DFT results

With DFT-HSE06, we obtain for AuNa2RbS2 in #15 a cell volume of 653.8 Å³, a number of atoms in the cell of 24 and a volume per atom of 27.24 Å³.
With DFT (LDA), we obtain for Mg2SrY in #123 a unit-cell volume of 116.4 Å³, a number of atoms in the cell of 4 and a volume per atom of 29.11 Å³.
Calculations on Ir2Sc4Tl in #166 with PET-OMAD-S (machine-learned potential) yield a unit cell volume (hexagonal axes) of 412.0 Å³ and a number of atoms in the cell of 21.
Calculations on Cu2ZnSiTe2S2 in Fmm2 with DFT-r2SCAN yield a volume of the conventional unit cell of 704.3 Å³ and a number of atoms in the cell of 32.
With GFN1-xTB (tight binding), we obtain for CuPt-ordered AsGa2P a cell volume (hexagonal axes) of 277.9 Å³ and a number of formula units Z of 3.
With PBE+D3(BJ), we obtain for LuBiAl2O6 in Fm-3m a volume of the conventional unit cell (Z = 4) of 407.5 Å³.
With optPBE-vdW, we obtain for Mo5Ti in #65 a volume of the unit cell (12 atoms) of 190.6 Å³.
With r2SCAN+rVV10, we obtain for D022 Al3Hf in #139 a unit cell volume (Z = 2) of 135.4 Å³.
Calculations on H8SiSr2 in #12 with MACE-MPA-0 (machine-learned potential) yield a unit cell volume of 291.7 Å³ and a number of atoms in the cell of 22.
With DFT (LDA), we obtain for GeNi4Si3 in #6 a unit cell volume of 94.12 Å³ and a number of formula units Z of 1.
With DFT (LDA), we obtain for CuCo2S4 in Fd-3m a unit cell volume of 793.5 Å³, a number of atoms in the cell of 56 and a volume per atom of 14.17 Å³.
Calculations on NbW in #67 with DFT-PBEsol yield a conventional cell volume of 131.7 Å³, a number of formula units Z of 4 and a volume per atom of 16.46 Å³.